Computed values

formula; symmetry; method; volume-normalized absorption cross section of a small nanosphere in water (400–700 nm) [μm²/μm³]; volume-normalized absorption cross section of a small nanosphere in water (700–1350 nm) [μm²/μm³]
YSn2; Cmmm; r2SCAN; 15; 5.1
V2WMo; P4/mmm; r2SCAN; 11; 4.4
LiPtBe4; F-43m; r2SCAN; 19; 11
Sc2TaRu3; P4/mmm; r2SCAN; 11; 5.4
Sr2InBi4; P-4m2; r2SCAN+rVV10; 17; 8.7
Ni2PtZn2; C2/m; r2SCAN; 18; 4.6
HoCu2Si2; I4/mmm; r2SCAN; 15; 6.4
TlCuTeSe3; Cmcm; r2SCAN+rVV10; 16; 3.9
Rh2AuGa; P4/mmm; r2SCAN; 16; 5.5
Sr2Pt2Sb; Immm; r2SCAN+rVV10; 18; 4.9
BiHfSe; C2/m; r2SCAN+rVV10; 20; 6.4
Nb3CS3; P21/m; r2SCAN; 17; 4.3
LaSc2Cu2Ga2; R-3m; r2SCAN; 17; 4.7
Y2RhIr3Si4; P-4m2; r2SCAN; 19; 5.1
Sc5RuAg4; P4/mmm; r2SCAN; 23; 9.2
LaAu2GeSi; I4mm; r2SCAN; 14; 6.2
Nb2Co; I4/mcm; r2SCAN; 10; 3.1
KCo2As2; I4/mmm; r2SCAN; 18; 6.2
Hf3InP; Cmcm; r2SCAN; 16; 6.0
YScRuPt; P4mm; r2SCAN; 20; 4.4
YSc2RhIn3Ge2; Amm2; r2SCAN; 9.9; 3.5
Ta3W2Rh; P4/mmm; r2SCAN; 12; 3.4
Zr2Ni2Zn3; C2/m; r2SCAN; 17; 4.3
CoAl2; Fd-3m; r2SCAN; 14; 4.1
NiRh4CuAl2; P4/mmm; r2SCAN; 14; 4.7
Tb4Sb3; I-43d; r2SCAN+rVV10; 15; 9.1
Sc2ZnP; Amm2; r2SCAN; 14; 10
Sc4ZrIn; Pmmm; r2SCAN; 19; 5.3
SrRuRhGe2; I-4m2; r2SCAN; 16; 7.3
Sn6As2TeS3; C2/m; r2SCAN+rVV10; 11; 3.5
ZrRhSi; Pnma; r2SCAN; 13; 4.1
La4AuSeS2; P2/m; r2SCAN+rVV10; 28; 9.4